V5Ru2 (C2/m) / r²SCAN / absorption of a small sphere in water (400 to 700 nm) 7.8 μm²/μm³ / absorption of a small sphere in water (700 to 1350 nm) 3.6 μm²/μm³
Ca2LaAu6 (P6/mmm) / r²SCAN / absorption of a small sphere in water (400 to 700 nm) 27 μm²/μm³ / absorption of a small sphere in water (700 to 1350 nm) 9.9 μm²/μm³
NbMo14Al (Cmmm) / r²SCAN / absorption of a small sphere in water (400 to 700 nm) 9.3 μm²/μm³ / absorption of a small sphere in water (700 to 1350 nm) 3.5 μm²/μm³
NiRhIn2 (P4/mmm) / r²SCAN / absorption of a small sphere in water (400 to 700 nm) 22 μm²/μm³ / absorption of a small sphere in water (700 to 1350 nm) 8.7 μm²/μm³
CaCo2Ga9 (P6/mmm) / r²SCAN / absorption of a small sphere in water (400 to 700 nm) 8.8 μm²/μm³ / absorption of a small sphere in water (700 to 1350 nm) 2.7 μm²/μm³
BaCaCuTe3 (Cmcm) / r2SCAN+rVV10 / absorption of a small sphere in water (400 to 700 nm) 2.3 μm²/μm³ / absorption of a small sphere in water (700 to 1350 nm) 15 μm²/μm³
La3RhSn5 (P-62m) / r²SCAN / absorption of a small sphere in water (400 to 700 nm) 13 μm²/μm³ / absorption of a small sphere in water (700 to 1350 nm) 5.6 μm²/μm³
WPt6In (P4/mmm) / r²SCAN / absorption of a small sphere in water (400 to 700 nm) 8.1 μm²/μm³ / absorption of a small sphere in water (700 to 1350 nm) 2.8 μm²/μm³
Hf2SnB (P63/mmc) / r²SCAN / absorption of a small sphere in water (400 to 700 nm) 13 μm²/μm³ / absorption of a small sphere in water (700 to 1350 nm) 6.0 μm²/μm³
NaLuCu2P2 (P-3m1) / r²SCAN / absorption of a small sphere in water (400 to 700 nm) 13 μm²/μm³ / absorption of a small sphere in water (700 to 1350 nm) 1.3 μm²/μm³
NbAgGa2 (P4/mmm) / r²SCAN / absorption of a small sphere in water (400 to 700 nm) 12 μm²/μm³ / absorption of a small sphere in water (700 to 1350 nm) 7.2 μm²/μm³
TaPd12Zn3 (P4/mmm) / r²SCAN / absorption of a small sphere in water (400 to 700 nm) 14 μm²/μm³ / absorption of a small sphere in water (700 to 1350 nm) 4.3 μm²/μm³
ordered LaPd2Sn0.5Ge1.5 (P-4m2) / r²SCAN / absorption of a small sphere in water (400 to 700 nm) 24 μm²/μm³ / absorption of a small sphere in water (700 to 1350 nm) 6.6 μm²/μm³
Au8Ga2Ge (C2/m) / r²SCAN / absorption of a small sphere in water (400 to 700 nm) 15 μm²/μm³ / absorption of a small sphere in water (700 to 1350 nm) 2.4 μm²/μm³
LaPd2ZnGa (I-4m2) / r²SCAN / absorption of a small sphere in water (400 to 700 nm) 24 μm²/μm³ / absorption of a small sphere in water (700 to 1350 nm) 4.7 μm²/μm³
LaNi2Ir (R3m) / r²SCAN / absorption of a small sphere in water (400 to 700 nm) 15 μm²/μm³ / absorption of a small sphere in water (700 to 1350 nm) 3.4 μm²/μm³
Sr2Ir3ZnGe4 (P-4m2) / r²SCAN / absorption of a small sphere in water (400 to 700 nm) 26 μm²/μm³ / absorption of a small sphere in water (700 to 1350 nm) 4.8 μm²/μm³
ordered YHf0.5Zr0.5P2 (P2/m) / r²SCAN / absorption of a small sphere in water (400 to 700 nm) 13 μm²/μm³ / absorption of a small sphere in water (700 to 1350 nm) 14 μm²/μm³
BaCaLa2Ir (P4/mmm) / r²SCAN / absorption of a small sphere in water (400 to 700 nm) 25 μm²/μm³ / absorption of a small sphere in water (700 to 1350 nm) 7.2 μm²/μm³
MgRh2Sb (Fm-3m) / r²SCAN / absorption of a small sphere in water (400 to 700 nm) 16 μm²/μm³ / absorption of a small sphere in water (700 to 1350 nm) 9.2 μm²/μm³
LaPtAl (Pnma) / r²SCAN / absorption of a small sphere in water (400 to 700 nm) 19 μm²/μm³ / absorption of a small sphere in water (700 to 1350 nm) 4.8 μm²/μm³
Ta3Ru2Pt (Pmma) / r²SCAN / absorption of a small sphere in water (400 to 700 nm) 10 μm²/μm³ / absorption of a small sphere in water (700 to 1350 nm) 4.2 μm²/μm³
Hf3NiRh2Ga3 (P-62m) / r²SCAN / absorption of a small sphere in water (400 to 700 nm) 11 μm²/μm³ / absorption of a small sphere in water (700 to 1350 nm) 4.1 μm²/μm³
CaNiAl6 (P4/mmm) / r²SCAN / absorption of a small sphere in water (400 to 700 nm) 11 μm²/μm³ / absorption of a small sphere in water (700 to 1350 nm) 6.7 μm²/μm³